Calculated properties

NaBe4As3 (R-3m), neutral As vacancy (4-fold site), 32-atom cell / PBEsol+D3(BJ) / net spin moment of the cell: 1 μB / largest spin moment on one atom: 0.068 μB
trigonal Zn3MgSe2Te2 (P3m1), antimony on the zinc site (Sb_Zn) (next to 1 Se and 3 Te), on 1 of 12 sublattice sites / MS1 (remark: doubtful) / net spin moment of the cell: 0.335 μB / largest spin moment on one atom: 0.073 μB
tetragonal cadmium zinc tin arsenide CdZnSn2As4 (I-4), neutral tin antisite on the arsenic site (Sn_As), 40 atoms per supercell / r2SCAN+D3(BJ) (remark: doubtful) / net spin moment of the cell: 0.258 μB / largest spin moment on one atom: 0.045 μB
orthorhombic silver tin selenide Ag2SnSe3 (Fdd2), manganese on the silver site (Mn_Ag) (site 1 of 3), on 1 of 8 sublattice sites / LDA (remark: doubtful: the moment doesn't fit the electron count, so bands are partly filled on this k-mesh) / net spin moment of the cell: 4.353 μB / largest spin moment on one atom: 4.361 μB